Computed values

Formula	Space group	Method	Result
strontium gold silicide Sr<sub>2</sub>Au<sub>3</sub>Si	Pmm2	HSE06	cell volume (6 atoms) 150.8 Å³; volume per atom 25.14 Å³
calcium holmium zirconium nitride CaHo<sub>2</sub>ZrN<sub>4</sub>	I-4m2	r2SCAN	cell volume 219.4 Å³; number of formula units Z 2
calcium zirconium titanium oxide Ca<sub>2</sub>ZrTiO<sub>6</sub>	I4/m	r²SCAN+D3(BJ)	cell volume (20 atoms) 240.7 Å³
hafnium tantalum vanadium germanide HfTaV<sub>2</sub>Ge<sub>2</sub>	P4mm	PBEsol	cell volume (6 atoms) 92.67 Å³
L1₂-ordered Pt<sub>3</sub>Ag	-	EAM (force field)	cell volume (4 atoms) 60.25 Å³; volume per atom 15.06 Å³
zirconium beryllium carbide ZrBe<sub>4</sub>C<sub>3</sub>	R-3m	PBE	cell volume (hexagonal axes) 202.8 Å³; number of atoms in the cell 24; volume per atom 8.450 Å³
platinum palladium silicide PtPdSi<sub>2</sub>	Pmc2<sub>1</sub>	PET-OMat-S (machine-learned potential)	cell volume (8 atoms) 121.6 Å³
NaCl-type MgC	-	r2SCAN	cell volume (8 atoms) 99.20 Å³
rhenium silicide Re<sub>3</sub>Si	Pm-3n	WC	cell volume (Z = 2) 113.4 Å³
beta-cristobalite SiO<sub>2</sub>	I-42d	BEEF-vdW	cell volume (Z = 4) 181.3 Å³; volume per atom 15.10 Å³
indium gallium aluminum phosphide In<sub>2</sub>GaAl<sub>2</sub>P<sub>5</sub>	I-4m2	PBEsol	cell volume 444.6 Å³; number of formula units Z 2
KNaHgTe2	I-4m2	WC	cell volume 321.4 Å³; number of atoms in the cell 10